Within r2SCAN, Sn4Mg2Sr in C2/c is found to have an elastic modulus c11 of 63.4 GPa, an elastic modulus c12 of 30.7 GPa, an elastic modulus c13 of 37.0 GPa, an elastic modulus c22 of 66.5 GPa, an elastic modulus c23 of 27.0 GPa and an elastic modulus c33 of 58.2 GPa.
Se2S in P21 was studied in r2SCAN+rVV10 and r2SCAN, where its elastic modulus c44 equals 8.5 GPa, its elastic modulus c55 equals 8.9 GPa, its elastic modulus c66 equals 4.2 GPa, its elastic modulus c15 equals -0.3 GPa, its elastic modulus c25 equals 1.3 GPa and its elastic modulus c35 equals 2.5 GPa.
strontium disulfide in I4/mcm was studied in r2SCAN, where its elastic modulus c11 equals 88.0 GPa, its elastic modulus c12 equals 54.4 GPa, its elastic modulus c13 equals 24.2 GPa, its elastic modulus c33 equals 94.8 GPa, its elastic modulus c44 equals 27.9 GPa and its elastic modulus c66 equals 57.6 GPa.
Ca8Ir2Ga in C2/m was studied in r2SCAN (remark: elastically unstable), where its elastic modulus c46 equals -4.2 GPa.
C16H12CoN2O6 in P21/c was studied in r2SCAN+rVV10, where its elastic modulus c11 equals 54.5 GPa, its elastic modulus c12 equals 18.9 GPa, its elastic modulus c13 equals 27.4 GPa, its elastic modulus c22 equals 31.1 GPa, its elastic modulus c23 equals 18.1 GPa and its elastic modulus c33 equals 34.1 GPa.
Within r2SCAN, Os2ThB2 in Fddd is found to have an elastic modulus c11 of 300 GPa, an elastic modulus c12 of 169 GPa, an elastic modulus c13 of 208 GPa, an elastic modulus c22 of 399 GPa, an elastic modulus c23 of 136 GPa and an elastic modulus c33 of 291 GPa.
Within r2SCAN, ordered Sn0.25Ge0.75O2 in Immm is found to have an elastic modulus c11 of 538 GPa, an elastic modulus c12 of 194 GPa, an elastic modulus c13 of 144 GPa, an elastic modulus c22 of 482 GPa, an elastic modulus c23 of 2.4 GPa and an elastic modulus c33 of 469 GPa.
Zn6Au6Sc in Immm was studied in r2SCAN, where its elastic modulus c11 equals 136 GPa, its elastic modulus c12 equals 93.6 GPa, its elastic modulus c13 equals 79.6 GPa, its elastic modulus c22 equals 215 GPa, its elastic modulus c23 equals 95.8 GPa and its elastic modulus c33 equals 147 GPa.
Ga4Cu3NiLa2 in P-4m2 was studied in r2SCAN, where its elastic modulus c11 equals 156 GPa, its elastic modulus c13 equals 82.1 GPa, its elastic modulus c33 equals 111 GPa and its elastic modulus c66 equals 23.5 GPa.
Within r2SCAN, Zn6Mg6Ca in Immm is found to have an elastic modulus c11 of 102 GPa, an elastic modulus c12 of 35.4 GPa, an elastic modulus c13 of 31.2 GPa, an elastic modulus c22 of 109 GPa, an elastic modulus c23 of 19.5 GPa and an elastic modulus c33 of 114 GPa.
Within r2SCAN, ZnIrY2C in P4/mmm is found to have an elastic modulus c11 of 205 GPa, an elastic modulus c12 of 32.5 GPa, an elastic modulus c13 of 59.7 GPa, an elastic modulus c33 of 425 GPa, an elastic modulus c44 of 45.4 GPa and an elastic modulus c66 of 29.6 GPa.
Within r2SCAN+rVV10, C14H8Se2 in P21/c is found to have an elastic modulus c46 of 0.5 GPa.
Within r2SCAN+rVV10, IrLa4Te3 in Cmmm is found to have an elastic modulus c66 of 22.6 GPa.
Cu2SrO3 in Cmmm was studied in r2SCAN, where its elastic modulus c11 equals 292 GPa, its elastic modulus c12 equals 145 GPa, its elastic modulus c13 equals 31.7 GPa, its elastic modulus c22 equals 306 GPa, its elastic modulus c23 equals 42.4 GPa and its elastic modulus c33 equals 111 GPa.
ordered Ba0.5Sr0.5Zn2 in Immm was studied in r2SCAN, where its elastic modulus c44 equals 11.7 GPa, its elastic modulus c55 equals 13.8 GPa and its elastic modulus c66 equals 13.9 GPa.
Ta2TiScC4 in P2/m was studied in r2SCAN, where its elastic modulus c44 equals 210 GPa, its elastic modulus c55 equals 213 GPa, its elastic modulus c66 equals 213 GPa, its elastic modulus c15 equals -11.9 GPa, its elastic modulus c25 equals 12.3 GPa and its elastic modulus c35 equals 1.0 GPa.